Calculated properties

CaMnSb2 (P4/nmm) | GGA-PBE | magnetic moment 0.00 μB per formula unit
monoclinic NaLi3Ni4O8 (C2/m, #12) | r²SCAN (remark: another spin order may be lower) | magnetic moment 4.0 μB per formula unit
MoN2 (P-6m2) | r2SCANh | magnetic moment 0.00 μB per formula unit
orthorhombic RbLiO (Pnma, #62) | r²SCAN | magnetic moment 0.00 μB per formula unit
GdRh2GeSi (I4mm) | r²SCAN | magnetic moment 0.00 μB per formula unit
wilkmanite (Ni3Se4) (C2/m) | r2SCAN+rVV10 | magnetic moment 0.4 μB per formula unit
tetragonal CeRuAsO (P4/nmm, #129) | r²SCAN | magnetic moment 0.83 μB per formula unit
Cs2LiCrF6 (P-3m1) | GGA-PBEsol | magnetic moment 3.0 μB per formula unit
trigonal VPtTe4 (P-3m1, #164) | r2SCAN+rVV10 (remark: another spin order may be lower) | magnetic moment 1.74 μB per formula unit
rhombohedral As2S3 (R-3m, #166) | r2SCAN+rVV10 | magnetic moment 0.00 μB per formula unit
tetragonal Pd4Ni (I4/mmm, #139) | HSE | magnetic moment 2.48 μB per formula unit
rhombohedral LuCuTe2 (R3m, #160) | r²SCAN | magnetic moment 0.00 μB per formula unit
tetragonal NdOBr (P4/nmm, #129) | r²SCAN (remark: other calculations of this phase find no net moment) | magnetic moment 3.0 μB per formula unit
cubic La3Cu3Bi4 (I-43d, #220) | r²SCAN | magnetic moment 0.00 μB per formula unit
Hg2SnF6 (P-1) | r²SCAN | magnetic moment 0.00 μB per formula unit
tetragonal Co5Rh4Be3 (P4/mmm, #123) | r²SCAN | magnetic moment 0.00 μB per formula unit